First-principles data

With CHGNet 0.3.0 (machine-learned potential), we obtain for Pb$_3$SSe$_2$ (No. 164) a volume of the unit cell of 174.5 Å³ and a number of formula units Z of 1.